crystal  space group  functional  result
NiTiSb  F-43m  DFT-PBEsol  G-modulus 64 GPa; elastic modulus 167 GPa
Zn3Au4Ba2Ge  P-4m2  DFT (r2SCAN)  G-modulus 19.4 GPa; elastic modulus 53.2 GPa; Poisson's ratio σ 0.37; ρ 9.79 g/cm³; bulk modulus of elasticity 68.6 GPa; Ranganathan–Ostoja-Starzewski anisotropy index 1.3
Y2CuB2  Cmmm  DFT (r2SCAN)  G-modulus 52.7 GPa; elastic modulus 134 GPa; Poisson's ratio σ 0.27; ρ 5.44 g/cm³; bulk modulus of elasticity 97.2 GPa; Ranganathan–Ostoja-Starzewski anisotropy index 0.92
Sc2NiIn2Sn4  Cmmm  DFT (r2SCAN)  G-modulus 39.9 GPa; elastic modulus 101 GPa; Poisson's ratio σ 0.27; ρ 7.10 g/cm³; bulk modulus of elasticity 72.4 GPa; Ranganathan–Ostoja-Starzewski anisotropy index 0.50
AgC2N3  P3121  r2SCAN+rVV10  G-modulus 5.2 GPa; elastic modulus 14.6 GPa; Poisson's ratio σ 0.39; ρ 3.60 g/cm³; bulk modulus of elasticity 21.1 GPa; Ranganathan–Ostoja-Starzewski anisotropy index 5.1
LaSnGe  Cmcm  DFT (r2SCAN)  G-modulus 36.5 GPa; elastic modulus 92.0 GPa; Poisson's ratio σ 0.26; ρ 6.64 g/cm³; bulk modulus of elasticity 62.7 GPa; Ranganathan–Ostoja-Starzewski anisotropy index 0.60
VCs2F6  Immm  r2SCAN+U  G-modulus 5.0 GPa; elastic modulus 13.7 GPa; Poisson's ratio σ 0.37; ρ 3.94 g/cm³; bulk modulus of elasticity 17.9 GPa; Ranganathan–Ostoja-Starzewski anisotropy index 2.0
Mn2LaN2  P-3m1  DFT (r2SCAN)  G-modulus 80 GPa; elastic modulus 200 GPa
Pd9FeCr2  P4/mmm  DFT (r2SCAN)  G-modulus 60.8 GPa; elastic modulus 163 GPa; Poisson's ratio σ 0.34; ρ 10.6 g/cm³; bulk modulus of elasticity 172 GPa; Ranganathan–Ostoja-Starzewski anisotropy index 1.4
Bi3GaZr5  P63/mcm  DFT (r2SCAN)  G-modulus 63.9 GPa; elastic modulus 160 GPa; Poisson's ratio σ 0.25; ρ 9.55 g/cm³; bulk modulus of elasticity 109 GPa; Ranganathan–Ostoja-Starzewski anisotropy index 0.08
Sc3Lu3Gd10O24  R-3  DFT (r2SCAN)  G-modulus 63 GPa; elastic modulus 165 GPa
Al7Au2Y3  R-3m  DFT (r2SCAN)  G-modulus 64.2 GPa; elastic modulus 158 GPa; Poisson's ratio σ 0.23; ρ 6.10 g/cm³; bulk modulus of elasticity 98.2 GPa; Ranganathan–Ostoja-Starzewski anisotropy index 0.04